Calculations on holes in the valence band of rock-salt barium monotelluride with HSE06 + spin-orbit coupling yield a Seebeck coefficient α for a doping density of 1e+18/cm³ at 900 K of 643 uV/K, a Seebeck coefficient α for a doping density of 1e+19/cm³ at 900 K of 446 uV/K, a Seebeck coefficient α for a doping density of 1e+20/cm³ at 900 K of 257 uV/K and a Seebeck coefficient α for a doping density of 1e+21/cm³ at 900 K of 119 uV/K.
Calculations on rhombohedral ZnAlSbTe (R3m) with DFT-r2SCAN yield an enthalpy of formation of -0.41 eV per atom.
With r2SCAN+rVV10 shifted to the HSE06 gap, we obtain for monoclinic K₃La₂ErSe₆ (C2/m) (remark: 4f levels left out) an energy at which direct absorption first reaches 1 per micrometre of 3.38 eV, a computed E_onset − Eg of 0.47 eV, an energy at which direct absorption first reaches 10 per micrometre of 3.52 eV, a direct absorption coefficient at 589 nm of 0.00 per μm and an ideal solar cell efficiency for a 0.5 μm thick absorber with direct absorption only of 1.6 %.
With DFT-r2SCAN, we obtain for monoclinic Ti₅TaC₆ (C2/m) a real relative permittivity (n² − k²) at 633 nm of 10 and an absorptive part ε2 of the complex permittivity for 633 nm light of 17.
Calculations on orthorhombic SrLaAgTe₃ (Pnma) with r2SCAN+rVV10 yield a computed VBM–CBM gap of 1.24 eV.
Calculations on monoclinic Nb₅Se₈ (C2/m) with r2SCAN+rVV10 yield a mean atoms-in-molecules (AIM) charge on Nb of 1.37 e and a mean atoms-in-molecules (AIM) charge on Se of -0.86 e.
Calculations on Ta2VC2 (R-3m) with DFT-r2SCAN yield a volume per atom of 11.9 Å3/atom.
With r2SCAN+U, we obtain for Ni2CoFe3(PO4)6 (R3) a density of states at the Fermi level of 0.40 per eV per atom.
With r2SCAN+rVV10 with HSE06 band edges, we obtain for PdTe (101̄0) on a RhF₃ (101̄4) substrate (remark: this method failed a lab check: a barrier's change between two metals on one substrate) an Ec − EF at the interface of 1.61 eV and an EF − Ev at the interface of 1.59 eV.
Calculations on tetragonal NaGaTe₂ (I4/mcm) with r2SCAN+rVV10 yield a mh (∥ ab) of 0.42 m_e and a mh* (∥ c) of 1.1 m_e.
With DFT-r2SCAN, we obtain for Au3Cu (Pm-3m) a DOS within ~0.4 eV of EF of 0.287 states/eV per atom.
With DFT-r2SCAN, we obtain for Tl2NaInF6 (I4/m) a wavenumber of the lowest-lying optical phonon at the Brillouin zone centre (negative if imaginary) of 12.90 cm^-1, a mean electronic dielectric constant ε∞ of 2.853, a long-wavelength refractive index n∞ averaged over polarisation directions of 1.689 and a birefringence Δn (ne − no) of 0.002.
Calculations on monoclinic SrH₄O₂Br₂ (C2/m) with SG4 yield a wavenumber of the lowest-lying optical phonon at the Brillouin zone centre (negative if imaginary) of 29.89 cm^-1.
With DFT-r2SCAN, we obtain for tetragonal Sc₃Sn₂ (P4/mbm) a real relative permittivity (n² − k²) at 633 nm of 1.6 and an absorptive part ε2 of the complex permittivity for 633 nm light of 16.
With r2SCAN+rVV10, we obtain for monoclinic KCmSiS₄ (P2₁) a hole effective mass along b of 0.73 m_e, an effective hole mass 16° away from the [101̄] direction of 4.4 m_e and an effective hole mass mh parallel to [101] of 14 m_e.
With DFT-r2SCAN, we obtain for CaMgNiH4 (P213) a frequency of the most intense Raman mode of 51 cm^-1, a % of total integrated Raman intensity in the dominant peak of 36, a Raman efficiency of the strongest peak of 4000 ×10⁻⁹ per cm per sr, a Raman scattering efficiency integrated over the whole spectrum of 11000 ×10⁻⁹ per cm per sr and a directionally averaged high-frequency permittivity of 6.48.
Calculations on the random-alloy phase of Pb₀.₆₂₂Mg₀.₃₇₈Se (Fm3̄m) with r2SCAN+rVV10 yield an average Pb–Se nearest-neighbor distance of 3.04 Å and an average Mg–Se nearest-neighbor distance of 2.84 Å.
Calculations on hexagonal La₁₀Sn₃As₃ (P6̄2m) with DFT-r2SCAN yield a total spin magnetic moment with spin-orbit coupling of 1.31 μB per formula unit.
Calculations on V3Zn (Cmmm) with DFT-r2SCAN yield a C44 of 56.5 GPa, a C55 of 70.8 GPa and a C66 of 26.9 GPa.
Calculations on tetragonal Cs₄TlI₅ (I4) with r2SCAN+rVV10 yield a principal component of the electric field gradient at the cesium site of 1.76 ×10²¹ V/m², an EFG asymmetry (Cs) of 0.71, an absolute value of the nuclear quadrupole coupling constant of cesium of 0.146 MHz, a highest zero-field quadrupole resonance frequency of the Cs nuclei of 0.030 MHz, a principal component of the electric field gradient at the thallium site of 2.75 ×10²¹ V/m² and an EFG asymmetry (Tl) of 0.00.
With r2SCAN+rVV10, we obtain for orthorhombic Rb₂PtS₂ (Immm) (absolute temperature 300 K) a median phonon mean free path for heat conduction of 22 nm, a median group velocity of heat-carrying phonons of 2.2 km/s and a τ_median of heat-conducting phonons of 11 ps.
With DFT-r2SCAN, we obtain for tetragonal TaNiIr₂ (P4/mmm) a bare plasma frequency ωpl of 4.12 eV, an rms Fermi velocity ⟨v_F²⟩^(1/2) of 5.23 ×10⁵ m/s, a λ × ρ0 of 16.4 ×10⁻¹⁶ Ω m², a minimum plasma energy ħω_p of 3.51 eV, an ωp,max of 4.39 eV and a ρ0λ along the best axis of 14.4 ×10⁻¹⁶ Ω m².
Calculations on tetragonal AgZn₂AlSe₄ (I4̄2m) with DFT-r2SCAN yield a wavenumber ν̃ of the most intense IR line of 348 cm^-1, an integrated intensity of the strongest infrared absorption band of 598 km/mol, an IR intensity summed over all modes of 1737 km/mol and a frequency of the highest polar LO mode of 384 cm^-1.
Calculations on YFe4Al (F-43m) with DFT-r2SCAN yield an elastic shear modulus of 44.7 GPa, a tensile modulus of 113 GPa, a Poisson's coefficient ν of 0.27, a crystal density of 6.26 g/cm³, a bulk modulus B of 81.2 GPa and an A^U of 0.81.